Calculated properties

triclinic ordered Ga0.5Al1.5O3 (P-1), at 300 K by DFT (r2SCAN) => lattice thermal conductivity 22 W/(m K), isotopically pure lattice thermal conductivity 22 W/(m K), lattice thermal conductivity in 100 nm grains 11 W/(m K), lattice thermal diffusivity 7.8 mm²/s, isochoric heat capacity 2.84 MJ/(m³ K), heat capacity weighted anharmonic linewidth percent of frequency 0.82
thortveitite (Sc2Si2O7) (C2/m), at 600 K by DFT (r2SCAN) => frequency below which heat is carried (50%) 94 cm-1, frequency below which heat is carried (90%) 403 cm-1